| Crystal | Symmetry | Theory | Total magnetic moment per formula unit [μB] |
|---|---|---|---|
| orthorhombic BeZr2N | Cmcm, orthorhombic | r2SCAN+rVV10 | 0.00 |